At the r2SCAN level, Sr2HfMnO6 (strontium hafnium manganese oxide) [I4/m] (remark: other calculations of this phase find no net moment) shows a magnetic moment of 3.0 μB/formula unit.
At the HSE06 level, C2Cr2N3Ti3 [I4mm] (remark: another spin order may be lower) shows a net magnetic moment of 5.18 μB per formula unit.
According to r2SCAN, Mg3Au2Sn [P-3m1] has a net magnetic moment per f.u. of 0.00 μ_B.
At the r2SCAN+rVV10 level, Ba2SnTe4 (barium tin telluride) [P21/m] shows a magnetic moment of 0.00 μB per formula unit.
According to optB86b-vdW, Sn2CoZnS4 (tin cobalt zinc sulfide) [P4/mmm] (remark: doubtful; another spin order may be lower) has a net magnetic moment of 1.60 μB per formula unit.
At the r2SCAN+rVV10 level, HgZn6O7 [P21] shows a total magnetic moment of 0.00 μB/formula unit.
At the r2SCAN level, Tl2AlF5 (thallium aluminum fluoride) [P4/mbm] shows a net magnetic moment of 0.00 μB/formula unit.
According to r2SCAN, Ba2F2Fe2OSe2 [I4/mmm] has a total spin moment per formula unit of 0.00 μB.
According to vdW-DF2, C15 Co2Ti [Fd-3m] has a magnetic moment of 1.03 μB per formula unit.
At the LAK level, MnTe2 (manganese telluride) [Pa-3] (remark: other calculations of this phase find no net moment) shows a total spin moment of 3.51 μB per formula unit.
At the rev-vdW-DF2 level, Cu2MoCl6 [R-3] (remark: another spin order may be lower) shows a magnetic moment of 2.00 μB per formula unit.
At the r2SCAN level, YZr5N8 (yttrium zirconium nitride) [Pmn21] shows a net moment per formula unit of 0.00 μB.